{"compound": "Mn-Fe compound MnFe3", "space_group": "I4/mmm", "method": "DFT-r2SCAN", "average atomic basin volume of manganese from Bader analysis [Å³]": 11.6, "average atomic basin volume of iron from Bader analysis [Å³]": 12.5}
{"compound": "lithium tin sulfide LiSnS2", "space_group": "R-3m", "system": "119Sn Mössbauer spectrum", "method": "DFT-r2SCAN", "Sn isomer shift relative to CaSnO3 or SnO2 [mm/s]": 2.77, "quadrupolar splitting for Sn [mm/s]": -0.06, "EFG tensor eigenvalue Vzz for Sn [×10²¹ V/m²]": 0.76, "asymmetry parameter η of the Sn EFG tensor": 0.00}
{"compound": "MgIr2PtGaGe(001) surface", "space_group": "Pnma", "method": "DFT-r2SCAN", "surface energy [J m⁻²]": 1.09}
{"compound": "orthorhombic erbium orthochromite", "method": "r²SCAN+U", "electron effective mass m* [m_e]": 1.40}
{"compound": "zirconium niobium carbide ZrNb3C4", "space_group": "Pmmm", "method": "optB88-vdW", "remark": "doubtful: it includes the strain energy of another functional's geometry", "E_form [eV per atom]": -0.76}
{"compound": "indium telluride In3Te4", "space_group": "R-3m", "method": "r²SCAN+rVV10", "maximum phonon wavenumber [cm⁻¹]": 159, "first moment of the normalized phonon density of states [cm⁻¹]": 93, "Debye temperature θD from the average phonon frequency [K]": 178, "largest phonon band gap [cm⁻¹]": 0, "zero-point energy correction [meV per atom]": 17.2, "heat capacity per unit mass at constant volume and 298 K [J/g·K]": 0.200}
{"compound": "magnesium manganese gallium oxide MgMnGa2O6", "space_group": "R3", "method": "r²SCAN+U", "mn* parallel to the (001) plane [m_e]": 4.2, "electron mass parallel to the c-axis [m_e]": 3.1}
{"compound": "Ba4Ca2SnGeTe8", "space_group": "C2/m", "system": "[001], [010] shear strain component = +3%", "method": "GLLB-SC", "remark": "doubtful", "hole effective mass (harmonic mean over directions) [m_e]": 0.862}